Computed values

Crystal  Space group  Case  Functional  Remark  Result  expt.
rhombohedral BaMgTe$_{2}$  R3m, #160  -  PBEsol  -  hole effective mass (harmonic mean over directions) 0.261 m_e; polycrystalline shear modulus in the Voigt-Reuss-Hill approximation 19.58 GPa; Young's modulus E in the Hill approximation 50.30 GPa; c$_{11}$ 57.87 GPa; c$_{12}$ 29.14 GPa  -
rhombohedral Zr$_{3}$TaV$_{8}$  R3m, #160  -  SevenNet-0 (machine-learned potential)  -  polycrystalline shear modulus in the Voigt-Reuss-Hill approximation 14.94 GPa; Young's modulus E in the Hill approximation 43.47 GPa; c$_{11}$ 182.9 GPa; c$_{12}$ 151.5 GPa; c$_{13}$ 147.6 GPa; c$_{33}$ 176.3 GPa  -
monoclinic Fe$_{5}$Ni$_{2}$ZnSb$_{16}$  P2/m, #10  -  r²SCAN  -  E$_{f}$ 0.02 eV atom⁻¹  -
Sr2Ni5Zn12  R-3m  -  r²SCAN  -  partial DOS of Sr 4d states at E$_{F}$ per eV and Sr atom 0.73; partial DOS of Ni 3d states at E$_{F}$ per eV and Ni atom 0.68; partial DOS of Zn 3d states at E$_{F}$ per eV and Zn atom 0.010  -
Fe2SnCl8  C2/m  -  r2SCAN+U+rVV10  -  magnetic moment 0.00 μB/atom  -
beta-Y$_{2}$Si$_{2}$O$_{7}$  C2/m, #12  -  GW (G0W0@r2SCAN)  -  calculated smallest direct gap 7.64 eV; renormalisation factor Z at the valence-band maximum 0.80; quasiparticle renormalization factor Z at the CBM 0.86; calculated band gap with SOC 7.64 eV; calculated lowest direct bandgap including spin-orbit interaction 7.64 eV  -
RbInIBr  P4/mmm  -  r2SCAN+rVV10 shifted to the HSE06 gap  -  static index of refraction (electronic only) 2.07; electronic part of the relative permittivity (ε$_{el}$) 4.28; refractive index at 589 nm 2.25; zero-frequency electronic birefringence Δn(0) 0.207; birefringence at a wavelength of 589 nm 0.283; direct absorption edge (α = 1 μm⁻¹) 2.37 eV  -
tetragonal Sc$_{3}$Ni$_{2}$In  P4/mmm, #123  -  r²SCAN  -  λ$_{dip}$ (reflectance) 600 nm; minimum reflectance of the dip 39 %  -
trigonal GaAlAsBi  P3m1, #156  -  r²SCAN  metallic, and in good metals electrons carry most of the heat; the lattice part leaves out scattering by electrons, so may be too high  lowest zone-centre optic mode frequency (negative when imaginary) 28.59 cm⁻¹; κ$_{l}$,avg (300 K) 8.783 W m⁻¹ K⁻¹; phonon thermal conductivity κ$_{ph}$ in the plane normal to c at room temperature 10.62 W m⁻¹ K⁻¹; κ$_{l}$,avg (300 K, no isotope scattering) 8.825 W m⁻¹ K⁻¹  -
Zr3Co8Al  R3m  -  r²SCAN  -  J$_{s}$ 0.65 T; spin polarization at the Fermi level -44 %  -
HgRh2Se4  Fd-3m  -  r²SCAN  -  average volume of mercury atoms by Bader partitioning 27.2 Å^3; average volume of rhodium atoms by Bader partitioning 15.9 Å^3; average volume of selenium atoms by Bader partitioning 23.7 Å^3  -
tetragonal TiO$_{2}$  I4/mmm, #139  -  HSE06  -  E$_{f}$ -3.16 eV atom⁻¹  TiO2 (phase not stated): formation enthalpy = -944.7 kJ/mol (298 K)
cubic CrTe$_{2}$  Pa$\bar{3}$, #205  -  PBEsol+DMFT  -  maximum PM-phase persistent d-shell moment 3.741 μB; largest unscreened (instantaneous) d-shell local moment 3.916 μB  -
tetragonal La$_{2}$ReO$_{5}$(211) surface  I4/m, #87  -  r²SCAN  -  surface energy per unit area 0.84 J/m²  -
orthorhombic TiF$_{4}$  Pnma, #62  -  r2SCAN+rVV10  without LO-TO splitting  highest phonon wavenumber at q = 0 (without LO–TO splitting) 836 cm⁻¹  -
monoclinic ordered Sr$_{3}$Sb$_{0.5}$AsP$_{0.5}$  P2$_{1}$/c, #14  -  r2SCAN+rVV10  -  E$_{f}$ -1.22 eV atom⁻¹  -
rhombohedral Ti$_{3}$MoC$_{4}$  R$\bar{3}$m, #166  -  r2SCAN+DMFT at 600 K with a fixed double counting  -  proportion of states on the magnetic ions at the poorer edge of the DMFT band gap, defined as 0 if the gap is absent or set by a broad band 0.00 %  -
Hf4FeZn  P4/mcc  -  r²SCAN  -  E$_{f}$ -0.08 eV atom⁻¹  -
tetragonal CsAuCl$_{3}$ perovskite  -  300 K  r2SCAN+rVV10  -  frequency below which phonons contribute 50% of κ$_{L}$ in 100 nm grains 33 cm⁻¹; frequency below which phonons contribute 90% of κ$_{L}$ in 100 nm grains 98 cm⁻¹  -
glassy (HfO$_{2}$)$_{0.835}$(Sc$_{2}$O$_{3}$)$_{0.099}$(ZrO$_{2}$)$_{0.066}$  -  -  r2SCAN+rVV10  a learned potential made the glass  volumetric mass density 8.514 g/cm^3; Young's modulus 143.883 GPa; mean cation coordination number 6.461; bond length averaged over all bonds 2.114 Å; formation energy per atom (E$_{form}$) -3.741 eV atom⁻¹  -
monoclinic Ba$_{5}$Ru$_{2}$O$_{9}$(O$_{2}$)  C2/c, #15  (010) surface, outermost layer Ba (out of Ba$_{3}$Ru$_{2}$), subsurface O, 4 O, Ba$_{2}$Ru$_{2}$ (out of Ba$_{3}$Ru$_{2}$) and 2 O, from the bulk band edges  r²SCAN  -  E$_{vac}$ − E$_{CBM}$ 1.88 eV  -
ScZr2Mn  I4/mmm  -  r²SCAN  -  V/N 21.3 A^3/atom  -
orthorhombic Ba$_{4}$MgSi$_{2}$N$_{6}$  Fddd, #70  Al-on-Si substitution (AlSi), growth conditions most conducive to defect formation  r2SCAN with HSE06 band edges  further charges may be stable  formation energy with the Fermi level at midgap 0.55 eV  -
PbV2O7  Pa-3  -  r2SCAN+U  -  ρ$_{calc}$ 3.88 g/cm^3; energy relative to competing phases 60 meV/atom  -
tetragonal Fe$_{6}$AlSn  P4/mmm, #123  -  r²SCAN  -  L* value 77; a* value 2; CIELAB chroma C* 4  -
tetragonal Mg$_{9}$InSi$_{2}$  P4/mmm, #123  -  PBEsol  without LO-TO splitting  highest phonon wavenumber at q = 0 (without LO–TO splitting) 285 cm⁻¹  -
triclinic MgGaAlTe$_{3}$Se  P1, #1  -  r²SCAN  -  thermal-expansion term (dE_g/dT)_TE at room temperature 0.04 meV/K; lattice expansion contribution to the zero-point renormalization of the band gap 8 meV; thermal expansion contribution to the band gap renormalization at room temperature (including zero-point expansion) 14 meV  -
Pd7Se2 (001) [P21/c]/LiCoO2 (10-14) [R-3m]  -  -  r2SCAN+rVV10  -  closest atomic contact across the interface 2.07 Å; interfacial dipole shift 0.57 eV  -
monoclinic Mn$_{2}$Ir  C2/m, #12  -  r²SCAN  -  density of electronic states g(E) within roughly 0.2 eV on either side of the Fermi level 0.961 states/eV per atom  -
monoclinic Cu$_{4}$CdSi$_{2}$S$_{7}$  C2, #5  -  MACE-MPA-0 (machine-learned potential)  -  bulk modulus K 73 GPa  -
rhombohedral BiAsTeSe$_{2}$  R3m, #160  -  r2SCAN+rVV10  -  E$_{f}$ -0.23 eV atom⁻¹  -
monoclinic Tl$_{3}$YBi$_{2}$Te$_{6}$  C2/m, #12  -  r2SCAN+rVV10  -  average volume of thallium atoms by Bader partitioning 31.8 Å^3; average volume of yttrium atoms by Bader partitioning 16.9 Å^3; average volume of bismuth atoms by Bader partitioning 26.7 Å^3; average volume of tellurium atoms by Bader partitioning 41.7 Å^3  -